r2SCAN meta-GGA run on SrGa2GeO6 in C2/m finished: conduction-band effective mass = 0.38 m0
r²SCAN+U run on CrSbO4 in Cmmm finished: conduction-band effective mass = 0.59 m0